Crystal, Space group, Method, Remark, Result
aluminum yttrium oxide glass (Al0.62Y0.38O1.5), -, r2SCAN+rVV10, a learned potential made the glass, harmonic heat capacity (100 K) 0.207 J/(g K); harmonic heat capacity (150 K) 0.335 J/(g K); harmonic heat capacity (200 K) 0.441 J/(g K); harmonic heat capacity (250 K) 0.525 J/(g K); harmonic heat capacity (300 K) 0.588 J/(g K); harmonic heat capacity (400 K) 0.673 J/(g K)
Ru(0001) bonded to polar orthorhombic hafnia-structured HfO2(110), -, r2SCAN+rVV10 with HSE06 band edges, -, electron barrier 2.91 eV
Co2Pt6Ni, Fmmm, EAM (force field), -, volume 13.6 Å³ per atom
Sr2IrGe (strontium iridium germanide), Amm2, r2SCAN, -, "electrons per atom (filled shells, Ir 5d) 8.5; band centre from the Fermi level (filled shells, Ir 5d) -2.19 eV; electrons per atom (filled shells, Ge 4s) 1.6; band centre from the Fermi level (filled shells, Ge 4s) -8.75 eV; electrons per atom (filled shells, Ge 4p) 3.5; band centre from the Fermi level (filled shells, Ge 4p) -2.65 eV"